Calculated properties

compound; space group; functional; result
Pd9Al2In; Immm, No. 71; PET-MAD-S 1.6 (machine-learned potential); unit-cell volume (Z = 2) 360.9 Å³
Na2O2; P-62m; r2SCAN+rVV10; unit-cell volume (12 atoms) 143.5 Å³
SnBrCl; Pnma; r2SCAN+rVV10; unit-cell volume (Z = 4) 340.7 Å³
ScTi2InC; P4/mmm, No. 123; HISS+SOC; "unit-cell volume 79.44 Å³; number of atoms in the cell 5"
Ti2Se; P63/mmc, No. 194; HSE06; "unit-cell volume 102.9 Å³; number of formula units Z 2"
m-hafnium oxide; -; r2SCAN; "unit-cell volume 137.0 Å³; number of atoms in the cell 12"
InGa3Te10; Cm, No. 8; PET-MAD-S 1.6+D3(BJ) (machine-learned potential); "unit-cell volume 922.5 Å³; number of formula units Z 2"
InSbO3; Pna21; r2SCAN; "unit-cell volume (Z = 4) 276.6 Å³; volume per atom 13.83 Å³"
UOAt; P4/nmm, No. 129; r2SCAN+rVV10; "unit-cell volume 157.9 Å³; number of atoms in the cell 6"
NiAs-type barium oxide; -; PBEsol; "unit-cell volume 80.88 Å³; number of atoms in the cell 4; volume per atom 20.22 Å³"
VMoAs2; Pmc21, No. 26; r2SCAN; unit-cell volume (Z = 2) 127.8 Å³
ScInN2; Imma, No. 74; r2SCAN; "unit-cell volume 384.8 Å³; number of atoms in the cell 32"
rutile tungsten dioxide; -; PBEsol; "unit-cell volume (6 atoms) 66.05 Å³; volume per atom 11.01 Å³"
MgBe3O4; Pmn21, No. 31; HSE06; "unit-cell volume 126.1 Å³; number of atoms in the cell 16; volume per atom 7.880 Å³"
TiTaSi2; Immm, No. 71; PBEsol; unit-cell volume (Z = 2) 118.5 Å³
BaCaAu2Bi2; C2/m, No. 12; r2SCAN; "unit-cell volume 357.1 Å³; number of formula units Z 2"
TiMnGa2; P4/mmm; r2SCAN; "unit-cell volume 59.60 Å³; number of formula units Z 1"
Mg2CdP2; P-4m2, No. 115; PBEsol; unit-cell volume (5 atoms) 96.86 Å³
B4PN3; P-43m, No. 215; GFN1-xTB (tight binding); unit-cell volume (Z = 1) 59.06 Å³
rock-salt strontium telluride; Fm-3m, No. 225; rSCAN; "unit-cell volume 300.9 Å³; number of atoms in the cell 8; volume per atom 37.61 Å³"
HfSbTe; Immm; r2SCAN; "unit-cell volume 305.2 Å³; number of atoms in the cell 12"
Fe2TiGa; Fm-3m, No. 225; r2SCAN; "unit-cell volume 211.8 Å³; number of formula units Z 4"
Ga2AlSbAs2; P3m1; WC; "unit-cell volume 149.0 Å³; number of atoms in the cell 6; volume per atom 24.83 Å³"
La3CO2I3; P-1, No. 2; r2SCAN; "unit-cell volume 522.5 Å³; number of formula units Z 2"